Simulation summary

Mg3ZnS4 in P-43m (temperature: 300) was studied in r2SCAN meta-GGA, where its largest principal value of the r2SCAN BTE lattice thermal conductivity tensor at 300 K equals 17.63 W/(m K), its isotopically pure average lattice thermal conductivity at 300 K (r2SCAN, BTE) equals 18.55 W/(m K), its proportion of heat-carrying phonon scattering due to four-phonon interactions in an r2SCAN BTE calculation at 300 K equals 8.9 %, its MFP below which phonons contribute 50% of κ_lat at 300 K (r²SCAN, BTE) equals 69.1 nm, its a-axis lattice thermal conductivity at 300 K (r2SCAN, phonon BTE) equals 17.63 W/(m K) and its r2SCAN lattice thermal conductivity κ_L in the b direction at 300 K from the phonon Boltzmann equation equals 17.63 W/(m K).
AgAuGa2Te4 in I-4 (temperature: 300) was studied in r2SCAN+rVV10, where its largest principal value of the r2SCAN BTE lattice thermal conductivity tensor at 300 K equals 0.58 W/(m K), its isotopically pure average lattice thermal conductivity at 300 K (r2SCAN, BTE) equals 0.56 W/(m K), its proportion of heat-carrying phonon scattering due to four-phonon interactions in an r2SCAN BTE calculation at 300 K equals 33.5 %, its MFP below which phonons contribute 50% of κ_lat at 300 K (r²SCAN, BTE) equals 7.2 nm, its a-axis lattice thermal conductivity at 300 K (r2SCAN, phonon BTE) equals 0.58 W/(m K) and its r2SCAN lattice thermal conductivity κ_L in the b direction at 300 K from the phonon Boltzmann equation equals 0.58 W/(m K).
BiZrO4 in P-1 was studied in r2SCAN meta-GGA, where its largest principal value of the r2SCAN BTE lattice thermal conductivity tensor at 300 K equals 2.51 W/(m K).
CdBe4Te5 in I-4m2 was studied in r2SCAN meta-GGA, where its largest principal value of the r2SCAN BTE lattice thermal conductivity tensor at 300 K equals 13.77 W/(m K).
Cu2MgSiSe3S in Cm was studied in r2SCAN meta-GGA, where its largest principal value of the r2SCAN BTE lattice thermal conductivity tensor at 300 K equals 4.96 W/(m K).
Cd2ZnS3 in Imm2 was studied in r2SCAN+rVV10, where its largest principal value of the r2SCAN BTE lattice thermal conductivity tensor at 300 K equals 10.31 W/(m K).
ZnTaO3 in P-31m (temperature: 300) was studied in r2SCAN meta-GGA, where its largest principal value of the r2SCAN BTE lattice thermal conductivity tensor at 300 K equals 2.20 W/(m K), its isotopically pure average lattice thermal conductivity at 300 K (r2SCAN, BTE) equals 1.76 W/(m K), its proportion of heat-carrying phonon scattering due to four-phonon interactions in an r2SCAN BTE calculation at 300 K equals 23.0 %, its MFP below which phonons contribute 50% of κ_lat at 300 K (r²SCAN, BTE) equals 9.5 nm, its a-axis lattice thermal conductivity at 300 K (r2SCAN, phonon BTE) equals 2.20 W/(m K) and its r2SCAN lattice thermal conductivity κ_L in the b direction at 300 K from the phonon Boltzmann equation equals 2.20 W/(m K).
Y4GeS3 in R-3m (temperature: 300) was studied in r2SCAN meta-GGA (remark: without scattering by electrons; metallic, and in good metals electrons carry most of the heat; the lattice part leaves out scattering by electrons, so may be too high), where its largest principal value of the r2SCAN BTE lattice thermal conductivity tensor at 300 K equals 11.23 W/(m K), its isotopically pure average lattice thermal conductivity at 300 K (r2SCAN, BTE) equals 10.10 W/(m K), its a-axis lattice thermal conductivity at 300 K (r2SCAN, phonon BTE) equals 11.23 W/(m K), its r2SCAN lattice thermal conductivity κ_L in the b direction at 300 K from the phonon Boltzmann equation equals 11.23 W/(m K) and its κ_L along c at 300 K (r2SCAN-BTE) equals 7.43 W/(m K).